Simulation summary

Formula; Symmetry; Theory; Result
NbZrB₃; No. 63; r2SCAN meta-GGA; "cell volume 214.6 Å³; number of formula units Z 4"
Cd₂Sn₂S₂TeSe; No. 25; MACE-MPA-0 (machine-learned potential); "cell volume 207.5 Å³; number of atoms in the cell 8; volume per atom 25.93 Å³"
ScHf₃P₄; No. 156; HSE06 hybrid DFT; "cell volume 145.0 Å³; number of atoms in the cell 8"
WSn₃S₂Se₃; No. 156; optB88-vdW; "cell volume 220.5 Å³; number of atoms in the cell 9; volume per atom 24.50 Å³"
Ga₅CoZr; No. 123; r2SCAN meta-GGA; "cell volume 110.7 Å³; number of atoms in the cell 7"
CdSn₄PbSe₆; No. 10; optB88-vdW; "cell volume 338.5 Å³; number of formula units Z 1; volume per atom 28.21 Å³"
La2As4O8BrCl; I4/mmm; r2SCAN meta-GGA; "cell volume 490.4 Å³; number of formula units Z 2"
InCuMg; No. 216; LAK; "cell volume 253.4 Å³; number of formula units Z 4"
TaNb₅C₃N₃; No. 156; DFT (PBEsol); cell volume (Z = 1) 128.2 Å³
B2 TiCo; -; DFT (PBE); "cell volume 26.49 Å³; number of formula units Z 1"
AlCu₄Ca; No. 65; BEEF-vdW; "cell volume 195.2 Å³; number of formula units Z 2; volume per atom 16.27 Å³"
Ga₄Cu₂VZr; No. 99; PET-OMat-S (machine-learned potential); "cell volume 124.7 Å³; number of atoms in the cell 8"
β-In₂CdSe₄; No. 82; r2SCAN meta-GGA; cell volume (14 atoms) 411.7 Å³
RuTiSr₂O₆; No. 123; DFT (PBE); "cell volume 122.8 Å³; number of formula units Z 1; volume per atom 12.28 Å³"
Hf₂MgLi₂N₄; No. 166; r2SCAN meta-GGA; "cell volume (hexagonal axes, Z = 3) 282.4 Å³; volume per atom 10.46 Å³"
CoRhSi; Cmcm; r2SCAN meta-GGA; "cell volume 145.6 Å³; number of formula units Z 4"
SnKSb; No. 186; r2SCAN+rVV10; cell volume (Z = 2) 217.7 Å³
BAl₄PSb₂As₂; No. 6; MACE-MPA-0 (machine-learned potential); cell volume (20 atoms) 461.3 Å³
Cd₂Mg₂AsSe₂I; No. 1; r2SCAN meta-GGA; "cell volume 238.6 Å³; number of formula units Z 1"
WS₃; No. 221; DFT (PBE); "cell volume 102.7 Å³; number of atoms in the cell 4"
Al₃Ti; No. 12; DFT (PBEsol); "cell volume 259.3 Å³; number of atoms in the cell 16"
SbPO₄; No. 11; HSE06 hybrid DFT; "cell volume 175.6 Å³; number of atoms in the cell 12"
PdHf₆Sb; No. 225; r2SCAN meta-GGA; cell volume (Z = 4) 656.6 Å³
ScHfIn; I4mm; r2SCAN meta-GGA; "cell volume 134.6 Å³; number of atoms in the cell 6"